Calculated properties

Compound, Method, Remark, Result
"amorphous Hf–Si–Y–O (22.1 at.% Hf, 7.5 at.% Si, 4.4 at.% Y and 65.9 at.% O)", r2SCAN+rVV10, a learned potential made the glass; this method failed its lab check; its conductivities tend to be low, kAF (T = 100 K) 0.366 W/(m·K); kAF (T = 150 K) 0.502 W/(m·K); kAF (T = 200 K) 0.602 W/(m·K); kAF (T = 250 K) 0.675 W/(m·K); kAF (T = 400 K) 0.795 W/(m·K); kAF (T = 500 K) 0.833 W/(m·K)
amorphous GeTeSe (atomic ratio Ge:Te:Se = 33:45:22), r2SCAN+rVV10, a learned potential made the glass; this method failed its lab check; its conductivities tend to be low, kAF (T = 600 K) 0.137 W/(m·K)
"amorphous Ta–Ti–O (15.7 at.% Ta, 15.1 at.% Ti and 69.3 at.% O)", r2SCAN+rVV10, a learned potential made the glass; this method failed its lab check; its conductivities tend to be low, kAF (T = 100 K) 0.382 W/(m·K); kAF (T = 150 K) 0.540 W/(m·K); kAF (T = 200 K) 0.656 W/(m·K); kAF (T = 250 K) 0.742 W/(m·K); kAF (T = 400 K) 0.890 W/(m·K); kAF (T = 500 K) 0.939 W/(m·K)
"amorphous Ga–In–O (27.2 at.% Ga, 12.8 at.% In and 60 at.% O)", r2SCAN+rVV10, a learned potential made the glass; this method failed its lab check; its conductivities tend to be low, kAF (T = 600 K) 0.925 W/(m·K)
amorphous SiN₀.₂₂ (2.577 g/cm3), r2SCAN+rVV10, a learned potential made the glass; this method failed its lab check; its conductivities tend to be low, kAF (T = 600 K) 0.885 W/(m·K)
amorphous GeSb₂Te₄, r2SCAN+rVV10, a learned potential made the glass; this method failed its lab check; its conductivities tend to be low, kAF (T = 100 K) 0.155 W/(m·K); kAF (T = 150 K) 0.162 W/(m·K); kAF (T = 200 K) 0.164 W/(m·K); kAF (T = 250 K) 0.166 W/(m·K); kAF (T = 400 K) 0.167 W/(m·K); kAF (T = 500 K) 0.167 W/(m·K)
amorphous Ti50Si24La13Nb13 oxide, r2SCAN+rVV10, a learned potential made the glass; this method failed its lab check; its conductivities tend to be low, kAF (T = 100 K) 0.421 W/(m·K); kAF (T = 150 K) 0.594 W/(m·K); kAF (T = 200 K) 0.720 W/(m·K); kAF (T = 250 K) 0.812 W/(m·K); kAF (T = 400 K) 0.969 W/(m·K); kAF (T = 500 K) 1.02 W/(m·K)
"amorphous Zn–In–Si–O (35.6 at.% Zn, 6 at.% In, 4.6 at.% Si and 53.8 at.% O)", r2SCAN+rVV10, a learned potential made the glass; this method failed its lab check; its conductivities tend to be low, kAF (T = 600 K) 0.781 W/(m·K)
"amorphous Si–Al–O–N (23.5 at.% Si, 15.7 at.% Al, 41.4 at.% O and 19.5 at.% N)", r2SCAN+rVV10, a learned potential made the glass; this method failed its lab check; its conductivities tend to be low, kAF (T = 100 K) 0.482 W/(m·K); kAF (T = 150 K) 0.739 W/(m·K); kAF (T = 200 K) 0.930 W/(m·K); kAF (T = 250 K) 1.07 W/(m·K); kAF (T = 400 K) 1.32 W/(m·K); kAF (T = 500 K) 1.41 W/(m·K)
amorphous Ga70Si30 oxide, r2SCAN+rVV10, a learned potential made the glass; this method failed its lab check; its conductivities tend to be low, kAF (T = 600 K) 0.813 W/(m·K)
"amorphous Si–Ca–O–N (29 at.% Si, 11.3 at.% Ca, 40.6 at.% O and 19.1 at.% N)", r2SCAN+rVV10, a learned potential made the glass; this method failed its lab check; its conductivities tend to be low, kAF (T = 600 K) 1.11 W/(m·K)
"amorphous Si–Sr–Mg–O (27.8 at.% Si, 5.1 at.% Sr, 3.2 at.% Mg and 63.9 at.% O)", r2SCAN+rVV10, a learned potential made the glass; this method failed its lab check; its conductivities tend to be low, kAF (T = 600 K) 0.985 W/(m·K)
"amorphous Ti–Ta–Si–Ba–O (13.4 at.% Ti, 12.8 at.% Ta, 3.5 at.% Si, 2.2 at.% Ba and 68.1 at.% O)", r2SCAN+rVV10, a learned potential made the glass; this method failed its lab check; its conductivities tend to be low, kAF (T = 600 K) 0.899 W/(m·K)
"amorphous Al–Ti–O (26 at.% Al, 11.7 at.% Ti and 62.3 at.% O)", r2SCAN+rVV10, a learned potential made the glass; this method failed its lab check; its conductivities tend to be low, kAF (T = 100 K) 0.556 W/(m·K); kAF (T = 150 K) 0.872 W/(m·K); kAF (T = 200 K) 1.11 W/(m·K); kAF (T = 250 K) 1.29 W/(m·K); kAF (T = 400 K) 1.59 W/(m·K); kAF (T = 500 K) 1.68 W/(m·K)
amorphous SiSe (atomic ratio Si:Se = 46:54), r2SCAN+rVV10, a learned potential made the glass; this method failed its lab check; its conductivities tend to be low, kAF (T = 100 K) 0.150 W/(m·K); kAF (T = 150 K) 0.170 W/(m·K); kAF (T = 200 K) 0.181 W/(m·K); kAF (T = 250 K) 0.188 W/(m·K); kAF (T = 400 K) 0.197 W/(m·K); kAF (T = 500 K) 0.199 W/(m·K)
amorphous Ge38As28Se34, r2SCAN+rVV10, a learned potential made the glass; this method failed its lab check; its conductivities tend to be low, kAF (T = 100 K) 0.178 W/(m·K); kAF (T = 150 K) 0.191 W/(m·K); kAF (T = 200 K) 0.197 W/(m·K); kAF (T = 250 K) 0.200 W/(m·K); kAF (T = 400 K) 0.203 W/(m·K); kAF (T = 500 K) 0.204 W/(m·K)
amorphous GeTeSe (atomic ratio Ge:Te:Se = 23:48:29), r2SCAN+rVV10, a learned potential made the glass; this method failed its lab check; its conductivities tend to be low, kAF (T = 100 K) 0.115 W/(m·K); kAF (T = 150 K) 0.120 W/(m·K); kAF (T = 200 K) 0.122 W/(m·K); kAF (T = 250 K) 0.123 W/(m·K); kAF (T = 400 K) 0.124 W/(m·K); kAF (T = 500 K) 0.124 W/(m·K)